Computed values

DFT (r2SCAN) gives WCo2Ni [I4/mmm] an absorption of a small sphere in water (400 to 700 nm) of 6.4 μm²/μm³ and an absorption of a small sphere in water (700 to 1350 nm) of 3.9 μm²/μm³.
DFT (r2SCAN) predicts that Zr2PN [P6_3/mmc, no. 194] has an absorption of a small sphere in water (400 to 700 nm) of 15 μm²/μm³ and an absorption of a small sphere in water (700 to 1350 nm) of 4.9 μm²/μm³.
DFT (r2SCAN) predicts that TaHfC [Pnma, no. 62] has an absorption of a small sphere in water (400 to 700 nm) of 14 μm²/μm³ and an absorption of a small sphere in water (700 to 1350 nm) of 5.9 μm²/μm³.
DFT (r2SCAN) gives Ga4MgCa [Immm, no. 71] an absorption of a small sphere in water (400 to 700 nm) of 7.5 μm²/μm³ and an absorption of a small sphere in water (700 to 1350 nm) of 3.5 μm²/μm³.
DFT (r2SCAN) gives CoMgSc [I4mm, no. 107] an absorption of a small sphere in water (400 to 700 nm) of 17 μm²/μm³ and an absorption of a small sphere in water (700 to 1350 nm) of 6.7 μm²/μm³.
DFT (r2SCAN) predicts that CaNiGa5 [P4/mmm] has an absorption of a small sphere in water (400 to 700 nm) of 11 μm²/μm³ and an absorption of a small sphere in water (700 to 1350 nm) of 3.5 μm²/μm³.
DFT (r2SCAN) predicts that PtCoV2 [P4/mmm, no. 123] has an absorption of a small sphere in water (400 to 700 nm) of 8.9 μm²/μm³ and an absorption of a small sphere in water (700 to 1350 nm) of 3.1 μm²/μm³.
DFT (r2SCAN) gives BiNi2Y6 [Immm, no. 71] an absorption of a small sphere in water (400 to 700 nm) of 18 μm²/μm³ and an absorption of a small sphere in water (700 to 1350 nm) of 6.5 μm²/μm³.
DFT (r2SCAN) gives SnRhTcTi [F-43m, no. 216] an absorption of a small sphere in water (400 to 700 nm) of 6.5 μm²/μm³ and an absorption of a small sphere in water (700 to 1350 nm) of 1.3 μm²/μm³.
DFT (r2SCAN) predicts that GaFeTi2 [P4/mmm, no. 123] has an absorption of a small sphere in water (400 to 700 nm) of 11 μm²/μm³ and an absorption of a small sphere in water (700 to 1350 nm) of 4.5 μm²/μm³.
DFT (r2SCAN) gives Pd3Mg3Sc [R3m, no. 160] an absorption of a small sphere in water (400 to 700 nm) of 26 μm²/μm³ and an absorption of a small sphere in water (700 to 1350 nm) of 4.0 μm²/μm³.
DFT (r2SCAN) predicts that Pt9Nb2Mg [P4/mmm, no. 123] has an absorption of a small sphere in water (400 to 700 nm) of 6.7 μm²/μm³ and an absorption of a small sphere in water (700 to 1350 nm) of 2.5 μm²/μm³.